Calculated properties

DFT-r2SCAN predicts that Pt2Au3 (No. 166) has an energy above hull of 16 meV/atom, a cohesive energy of 4.31 eV/atom, a states at Fermi level of 0.43 per eV per atom, an unenhanced Sommerfeld coefficient of 5.10 mJ/(mol K²), a density of 19.73 g/cm³ and a formation energy with spin-orbit coupling of 0.011 eV/atom.
PBEsol+DMFT predicts that Ni2B (No. 140) has an electronic heat capacity coefficient γ of 5.535 mJ/(mol K²).
DFT-r2SCAN predicts that VCo6Si (P4/mmm) has an energy above hull of 148 meV/atom, a cohesive energy of 4.80 eV/atom, a states at Fermi level of 0.96 per eV per atom, an unenhanced Sommerfeld coefficient of 18.00 mJ/(mol K²) and a density of 8.27 g/cm³.
r²SCAN+U gives SrYMn2O6 (No. 31) an energy above hull of 22 meV/atom, a states at Fermi level of 0.14 per eV per atom, an unenhanced Sommerfeld coefficient of 3.2 mJ/(mol K²) and a density of 5.68 g/cm³.
DFT-r2SCAN predicts that L12 TiNi3 has a lowest optical phonon at the zone centre (negative if imaginary) of 206.1 cm⁻¹, a mean linear thermal expansion coefficient at 300 K of 9.516 10⁻⁶/K, a mean Grüneisen parameter at 300 K of 1.804, a heat capacity at constant pressure at 300 K of 93.28 J/(mol K) and an entropy at 298.15 K of 106.00 J/(mol K). In the lab, TiNi3 (P63/mmc) shows a heat capacity of 93.5 J/(mol K) (298 K) and a standard entropy of 104.6 J/(mol K) (298 K).
PBEsol+DMFT gives BiTiO3 (No. 194) (on the lattice of GdTiO3) an electronic heat capacity coefficient γ of 15.260 mJ/(mol K²).
DFT-r2SCAN predicts that ordered Hf0.75Ti0.25Sb0.5P0.5 (No. 156) has an energy above hull of 3 meV/atom, a cohesive energy of 5.53 eV/atom, a states at Fermi level of 0.25 per eV per atom, an unenhanced Sommerfeld coefficient of 1.20 mJ/(mol K²), a density of 9.26 g/cm³ and a formation energy with spin-orbit coupling of -1.079 eV/atom.
PBEsol+DMFT gives TaVSi2As2 (No. 99) (+3.6% biaxial strain in the (110) plane) an electronic heat capacity coefficient γ of 3.900 mJ/(mol K²).
DFT-r2SCAN predicts that CoPd2Cu (No. 166) has an energy above hull of 90 meV/atom, a cohesive energy of 4.19 eV/atom, a states at Fermi level of 0.85 per eV per atom, an unenhanced Sommerfeld coefficient of 8.04 mJ/(mol K²) and a density of 10.47 g/cm³.
r²SCAN+rVV10 gives CaYbAg2Bi2 (P3m1) an energy above hull of 11 meV/atom, a cohesive energy of 3.28 eV/atom, a states at Fermi level of 0.09 per eV per atom, an unenhanced Sommerfeld coefficient of 1.32 mJ/(mol K²), a density of 9.09 g/cm³ and a formation energy with spin-orbit coupling of -0.593 eV/atom.
DFT-r2SCAN predicts that HfZr2Au (No. 123) has an energy above hull of 36 meV/atom, a cohesive energy of 5.62 eV/atom, a states at Fermi level of 0.68 per eV per atom, an unenhanced Sommerfeld coefficient of 6.40 mJ/(mol K²), a density of 10.88 g/cm³ and a formation energy with spin-orbit coupling of -0.346 eV/atom.
DFT-r2SCAN gives ZrRhZn (No. 63) an energy above hull of 0.0 meV/atom, a cohesive energy of 4.94 eV/atom, a states at Fermi level of 0.47 per eV per atom, an unenhanced Sommerfeld coefficient of 3.33 mJ/(mol K²) and a density of 8.55 g/cm³.
r²SCAN+U predicts that orthorhombic YFeO3 (No. 62) has an isochoric heat capacity (50 K) of 11.5 J/(mol K), an isochoric heat capacity (100 K) of 37.5 J/(mol K), an isochoric heat capacity (200 K) of 78.5 J/(mol K), an isochoric heat capacity (298 K) of 98.5 J/(mol K), an isochoric heat capacity (600 K) of 117.0 J/(mol K) and an isochoric heat capacity (1000 K) of 122.0 J/(mol K).
PET-OMAD-S (machine-learned potential) predicts that EuGe2-type BaSi2 has a lowest optical phonon at the zone centre (negative if imaginary) of 140.3 cm⁻¹, a mean linear thermal expansion coefficient at 300 K of 10.34 10⁻⁶/K, a thermal expansion coefficient across the c axis at 300 K of 11.22 10⁻⁶/K, a thermal expansion coefficient along the c axis at 300 K of 8.583 10⁻⁶/K, a mean Grüneisen parameter at 300 K of 1.018 and a heat capacity at constant pressure at 300 K of 68.97 J/(mol K). Measurements on BaSi2 (Pnma) find a linear thermal expansion coefficient of 8.2 10⁻⁶/K (293 to 923 K) and a linear thermal expansion coefficient of 8.4 10⁻⁶/K (300 to 1373 K).
DFT-r2SCAN predicts that CuAuAl2S4 (No. 121) has an isochoric heat capacity (50 K) of 52.8 J/(mol K), an isochoric heat capacity (100 K) of 96.8 J/(mol K), an isochoric heat capacity (200 K) of 152.8 J/(mol K), an isochoric heat capacity (298 K) of 174.4 J/(mol K), an isochoric heat capacity (600 K) of 192.8 J/(mol K) and an isochoric heat capacity (1000 K) of 196.8 J/(mol K).
r²SCAN+rVV10 gives Sr2PtSbN (No. 123) an energy above hull of 92 meV/atom, a cohesive energy of 4.43 eV/atom, a states at Fermi level of 0.26 per eV per atom, an unenhanced Sommerfeld coefficient of 3.10 mJ/(mol K²), a density of 6.94 g/cm³ and a formation energy with spin-orbit coupling of -0.908 eV/atom.
DFT-r2SCAN gives Zr4Ta2Ga3C3 (No. 15) an energy above hull of 0.0 meV/atom, a cohesive energy of 6.64 eV/atom, a states at Fermi level of 0.30 per eV per atom, an unenhanced Sommerfeld coefficient of 8.5 mJ/(mol K²), a density of 8.49 g/cm³ and a formation energy with spin-orbit coupling of -0.801 eV/atom.
DFT-r2SCAN predicts that Ba2IrO5 (No. 62) has a vibrational entropy (50 K) of 23.2 J/(mol K), a vibrational entropy (100 K) of 68.8 J/(mol K), a vibrational entropy (200 K) of 146.4 J/(mol K), a vibrational entropy (298 K) of 207.2 J/(mol K), a vibrational entropy (600 K) of 331.2 J/(mol K) and a vibrational entropy (1000 K) of 429.6 J/(mol K).
DFT-r2SCAN gives CrFe2Zn (Cmmm) an energy above hull of 207 meV/atom, a cohesive energy of 3.41 eV/atom, a states at Fermi level of 0.62 per eV per atom, an unenhanced Sommerfeld coefficient of 5.80 mJ/(mol K²) and a density of 7.94 g/cm³.
PBEsol+DMFT predicts that FeSi-type RhSn has an electronic heat capacity coefficient γ of 1.390 mJ/(mol K²).
DFT-r2SCAN predicts that SrPt2InSi (P4/nmm) has an energy above hull of 0.0 meV/atom, a cohesive energy of 4.99 eV/atom, a states at Fermi level of 0.50 per eV per atom, an unenhanced Sommerfeld coefficient of 5.90 mJ/(mol K²), a density of 10.07 g/cm³ and a formation energy with spin-orbit coupling of -0.919 eV/atom.
r²SCAN+rVV10 gives amorphous GeTe (atomic ratio Ge:Te = 37:63) (remark: a learned potential made the glass) a vibrational entropy at 300 K of 5.63 k_B per atom and a zero-point energy of 20.3 meV/atom.
r²SCAN+U+rVV10 predicts that Fr3Co2Br8 (No. 166) has an energy above hull of 66 meV/atom, a states at Fermi level of 0.66 per eV per atom, an unenhanced Sommerfeld coefficient of 20.2 mJ/(mol K²), a density of 4.92 g/cm³ and a formation energy with spin-orbit coupling of -1.222 eV/atom.
DFT-r2SCAN gives Ti2BiSb (No. 57) an energy above hull of 18 meV/atom, a cohesive energy of 3.95 eV/atom, a states at Fermi level of 0.66 per eV per atom, an unenhanced Sommerfeld coefficient of 6.24 mJ/(mol K²), a density of 7.71 g/cm³ and a formation energy with spin-orbit coupling of -0.380 eV/atom.
DFT-r2SCAN gives Sc2Si (No. 62) an energy above hull of 58 meV/atom, a cohesive energy of 4.90 eV/atom, a states at Fermi level of 0.45 per eV per atom, an unenhanced Sommerfeld coefficient of 3.21 mJ/(mol K²) and a density of 3.19 g/cm³.
DFT-r2SCAN predicts that Pd2Ga2Al (No. 164) has a vibrational entropy (50 K) of 16.5 J/(mol K), a vibrational entropy (100 K) of 58.0 J/(mol K), a vibrational entropy (200 K) of 125.5 J/(mol K), a vibrational entropy (298 K) of 171.0 J/(mol K), a vibrational entropy (600 K) of 255.5 J/(mol K) and a vibrational entropy (1000 K) of 318.5 J/(mol K).
DFT-r2SCAN predicts that NiPt2Zn3 (No. 164) has an energy above hull of 42 meV/atom, a cohesive energy of 3.88 eV/atom, a states at Fermi level of 0.38 per eV per atom, an unenhanced Sommerfeld coefficient of 5.34 mJ/(mol K²), a density of 13.31 g/cm³ and a formation energy with spin-orbit coupling of -0.449 eV/atom.
DFT-r2SCAN predicts that CuV2O6 (No. 15) has a vibrational entropy (50 K) of 16.2 J/(mol K), a vibrational entropy (100 K) of 51.3 J/(mol K), a vibrational entropy (200 K) of 123.3 J/(mol K), a vibrational entropy (298 K) of 182.7 J/(mol K), a vibrational entropy (600 K) of 312.3 J/(mol K) and a vibrational entropy (1000 K) of 419.4 J/(mol K).
r²SCAN+rVV10 predicts that MnTi5S10 (No. 164) has an energy above hull of 59 meV/atom, a cohesive energy of 5.15 eV/atom, a states at Fermi level of 0.22 per eV per atom, an unenhanced Sommerfeld coefficient of 8.5 mJ/(mol K²) and a density of 3.45 g/cm³.
PBEsol+DMFT gives PdGaO2 (No. 166) an electronic heat capacity coefficient γ of 1.544 mJ/(mol K²).
PBEsol+DMFT gives ordered W0.5Mo0.5VSe4 (No. 8) (-2.4% biaxial strain in the (100) plane) (remark: doubtful: differences from other cells or methods may come from unequal k-meshes, smearings or other settings) an electronic heat capacity coefficient γ of 6.534 mJ/(mol K²).
DFT-r2SCAN gives WRh (No. 123) an entropy at 298.15 K of 67.30 J/(mol K).